Q: What does EAM (force field) give for CuAl₅ in C2/m, #12?
A: The lowest optical phonon at the zone centre (negative if imaginary) is 119.6 cm⁻¹.

Q: What does r²SCAN+U+rVV10 give for C4H6Mn2O6 in P21/c?
A: The mean electron effective mass is 1.70 m_e.

Task: estimate the r²SCAN result for Pb₂CuUS₅ in Cmc2₁, #36.
Answer: energy above hull 0.0 meV/atom, cohesive energy 4.29 eV/atom, density 6.76 g/cm³ and formation energy with spin-orbit coupling -0.941 eV/atom

Task: estimate the r²SCAN result for Cs₂RbTlF₆ in Fm3̄m, #225.
Answer: electron density of states mass 0.77 m_e, effective density of conduction states at 300 K 1.7e+19 per cm³, distance to the next conduction band 3.41 eV, hole mass 2.4 m_e, hole density of states mass 15 m_e and effective density of valence states at 300 K 1.5e+21 per cm³

Task: estimate the r²SCAN result for Sr₂Pt₃Si in Pmm2, #25.
Answer: volume 23.4 Å³/atom

Q: What does r²SCAN + spin-orbit coupling give for ScMn₂B₆ in Immm, #71?
A: The magnetic anisotropy constant is 0.19 MJ/m³ and the magnetic anisotropy energy is 0.048 meV per magnetic atom.

Q: What does r²SCAN for the defects, against the other code's G0W0 band edges give for Ba₂HfO₄ in I4/mmm, #139?
A: The p-type doping limit above G0W0's valence-band top is 1.18 eV and the n-type doping limit below G0W0's conduction-band bottom is -0.21 eV.

Task: estimate the r²SCAN result for double perovskite Ca₃OsO₆.
Answer: mean electron effective mass 6.40 m_e

Task: estimate the r²SCAN result for V₁₁Co in Immm, #71 (uniaxial strain ε = +1.2% along [001]).
Answer: longest distance from V to its first shell of neighbours 2.584 Å and mean transverse strain -0.514 %

Task: estimate the r²SCAN+rVV10 result for C₂₂H₁₆N₂O₁₂ in P1̄, #2.
Answer: calculated least direct gap 3.11 eV

Task: estimate the r²SCAN result for EuNiN in Pnma.
Answer: net magnetic moment 2.00 μB/atom

Task: estimate the r²SCAN result for AgMgZnF6 in C2/c.
Answer: mean phonon frequency (Ag) 145 cm-1, mean phonon frequency (Mg) 344 cm-1, mean phonon frequency (Zn) 189 cm-1 and mean phonon frequency (F) 285 cm-1

Q: What does r²SCAN+U give for BaSr2Y2Cu2PtO10 in Cm?
A: The field gradient Vzz (Ba) is 11.6 ×10²¹ V/m², the field gradient's asymmetry (Ba) is 0.16, the quadrupole coupling size (Ba) is 66.5 MHz and the highest NQR line (Ba) is 33.4 MHz.

Q: What does GGA-PBEsol give for MnCo₈ in I4/mmm, #139?
A: The elastic constant C13 is 155.3 GPa, the elastic constant C33 is 263.5 GPa, the elastic constant C44 is 143.8 GPa, the largest spin moment on one atom is 2.707 μB, the Poisson's ratio (Hill average) is 0.281 and the longitudinal speed of sound in a polycrystal is 5.942 km/s.

Task: estimate the r²SCAN result for the (011̄2) surface plane of Ca₂Zr₇O₁₆ in R3̄, #148 (O termination above O and Zr).
Answer: surface energy 1.54 J/m2

Q: What does r²SCAN with HSE06 band edges give for Er5Si3 on Si(001), with segregated Se (remark: this method failed its lab check; 4f levels left out)?
A: The electron barrier is 0.30 eV and the hole barrier is 0.82 eV.

Q: What does PET-OMat-S (machine-learned potential) give for tetragonal yttrium dicarbide in I4/mmm, #139 (uniaxial strain ε = +2% along [110])?
A: The energy relative to the unstrained cell is 2.916 meV/atom and the uniaxial stress, positive in tension is 3.264 GPa.

Q: What does r²SCAN give for the (0 1 0) surface plane of SmCrB₄ in Pbam, #55 (2 B termination above Sm)?
A: The surface energy is 2.76 J/m2.

Q: What does r²SCAN with HSE06 band edges give for V_{Ta} in aluminum orthotantalate (AlTaO₄) in I4₁md, #109 (at the allowed chemical potentials that minimize its formation energy) (remark: further charges may be stable)?
A: The formation energy with Fermi level at valence band top (charge +2) is 7.94 eV, the formation energy with Fermi level at valence band top (charge +1) is 7.53 eV, the formation energy with Fermi level at valence band top (charge 0) is 7.84 eV, the formation energy with Fermi level at valence band top (charge -1) is 9.12 eV and the formation energy with Fermi level at valence band top (charge -2) is 10.67 eV.

Q: What does r²SCAN give for Sc3AgO in Cmcm?
A: The volume is 17.2 Å³/atom.

Q: What does r²SCAN give for KEu(SO₄)F in P1̄, #2?
A: The quadrupole coupling size (Eu) is 227 MHz, the highest NQR line (Eu) is 64.5 MHz, the field gradient Vzz (S) is 0.72 ×10²¹ V/m², the field gradient's asymmetry (S) is 0.82, the quadrupole coupling size (S) is 1.20 MHz and the highest NQR line (S) is 0.664 MHz.

Task: estimate the r²SCAN+rVV10 result for La₆CBi₃ in P2₁/c, #14.
Answer: volume 32.8 Å³/atom

Task: estimate the r²SCAN+rVV10 result for I41/a CaWO4(001) on Pnna GeAsSe(001).
Answer: work of separation 0.336 J/m², shortest distance across 3.10 Å and interface dipole 0.258 eV

Task: estimate the r²SCAN+rVV10 result for Cs and Sn on each other's sites in CsSn2Cl5 in I4/mcm (charge: 0).
Answer: energy to exchange two nearby atoms 0.73 eV

Q: What does r²SCAN+rVV10 give for C16H26N2O7 in P1?
A: The energy above hull is 128 meV/atom, the cohesive energy is 4.60 eV/atom and the density is 1.43 g/cm³.

Task: estimate the r²SCAN + spin-orbit coupling result for paraguanajuatite (dibismuth triselenide) (remark: The undoped crystal's own electrons and holes change the coefficient by 10 μV/K or more up to 10¹⁸ per cm³ at 300 K, up to 10¹⁹ at 600 K and up to 10²⁰ at 900 K, and the second set's often at heavier doping and lower temperature too. Those values, of which some even have their sign reversed, hang on the gap, and on giving electrons and holes the same relaxation time. r2SCAN usually makes a gap too narrow. HSE06 gives these bands a gap of 0.09 eV).
Answer: undoped Seebeck coefficient (300 K) -67 μV/K

Q: What does r²SCAN give for MgNiBi in P4/nmm, #129?
A: The colour CIELAB (L*) is 69, the colour CIELAB (a*) is -1, the colour CIELAB (b*) is -6 and the colour CIELAB (C*) is 6.

Q: What does r²SCAN give for LaRuZn in P2₁/c, #14?
A: The states at the Fermi level per eV per atom of its element (La 5d) is 0.43, the states at the Fermi level per eV per atom of its element (La 4f) is 0.056, the states at the Fermi level per eV per atom of its element (Ru 4d) is 0.61 and the states at the Fermi level per eV per atom of its element (Zn 3d) is 0.012.

Task: estimate the r²SCAN result for Ce₄AuN₄Br₃ in Amm2, #38.
Answer: hole mass (along b) 0.78 m_e, hole mass (along a) 2.8 m_e and hole mass (along c) 12 m_e

Task: estimate the r²SCAN result for Y₃Sc in Imm2, #44.
Answer: log moment slope with log volume 0.56 and hydrostatic bulk modulus 42.9 GPa

Q: What does r²SCAN+rVV10 with HSE06 band edges give for Sn_{Ga} in GaPoBr in P2₁/c, #14 (at the allowed chemical potentials that minimize its formation energy)?
A: The formation energy with Fermi level in mid gap is 0.64 eV.

Q: What does r²SCAN give for SrCaYAgSe₄ in P2/m, #10 ((001) biaxial strain, ε = +1.6%)?
A: The volume is 26.8 Å³/atom.